According to GFN1-xTB (tight binding), β-Sn (I41/amd) (at 3 GPa) has a lowest optical-branch frequency at the BZ center (negative for an imaginary mode) of -54.27 cm-1. According to WC, LiZnP (F-43m) has a lowest optical-branch frequency at the BZ center (negative for an imaginary mode) of 233.6 cm-1.